According to r²SCAN, V3SbO9 in Cc has an average electron effective mass of 2.00 mₑ.
According to PBEsol, Y₃Sc₂In₂N₇ in I4/mmm (remark: doubtful: the gap is so narrow that the bands may be inverted) has an average electron effective mass of 0.18 mₑ.
According to PBEsol, InGaAl₃Sb₅ in R3m ((0001) plane strained biaxially by -1.5%) (remark: doubtful: the gap is so narrow that the bands may be inverted) has an average electron effective mass of 0.05 mₑ.
According to LDA, CaMgS2 in Cmcm (remark: doubtful) has an average electron effective mass of 1.03 mₑ.
According to r²SCAN+rVV10, BaSrAuP in F4̄3m has an average electron effective mass of 0.18 mₑ.
At the HSE06+D3(BJ) level, a free-standing 2D crystal of WSTe in Imm2 (1L) shows an average electron effective mass of 0.36 mₑ.
According to r²SCAN, KGaSe₂ in I4/mcm has an average electron effective mass of 0.42 mₑ.
According to r²SCAN, Na₄SiO₄ in P1̄ has an average electron effective mass of 0.49 mₑ.
According to LDA, Mg₃CdO₂S₂ in C2 has an average electron effective mass of 0.23 mₑ.
According to PBEsol, KTaF6 in R-3m has an average electron effective mass of 6.09 mₑ.
At the r²SCAN level, In₄AlGaP₂As₄ in Cm shows an average electron effective mass of 0.06 mₑ.
At the r²SCAN+rVV10 level, FrLiPo in P4/nmm shows an average electron effective mass of 0.17 mₑ.
According to r²SCAN, K₃Ta₂PO₉ in P3̄m1 has an average electron effective mass of 0.59 mₑ.
At the r²SCAN level, Sr₃Sm₂UN₆ in C2/m shows an average electron effective mass of 2.20 mₑ.
At the LDA+SOC level, Al₂TeSe₄ in I4/m shows an average electron effective mass of 0.62 mₑ.
According to r²SCAN+rVV10, K3Bi2ScS6 in C2/m has an average electron effective mass of 0.62 mₑ.
According to PBEsol+D3(BJ), Ba₂GaO₃Br in P4/nmm has an average electron effective mass of 0.34 mₑ.
According to r²SCAN+rVV10, CdInPS in R3m has an average electron effective mass of 0.12 mₑ.
At the r²SCAN+rVV10 level, C₁₄H₄Cl₂N₂O₆ in P2₁/c shows an average electron effective mass of 11.00 mₑ.
At the r²SCAN+D4 level, Ca₂BiSbO₆ in R3 shows an average electron effective mass of 0.68 mₑ.
At the r²SCAN+U+rVV10 level, Mo₂OF₈ in C2/m shows an average electron effective mass of 2.30 mₑ.
According to r²SCAN+rVV10, FrLiCdSe2 in I-4m2 has an average electron effective mass of 0.20 mₑ.
According to r²SCAN, LiHoF₄ in I4₁/a has an average electron effective mass of 0.60 mₑ.
According to r²SCAN+rVV10, CsKTlSb in Amm2 has an average electron effective mass of 0.67 mₑ.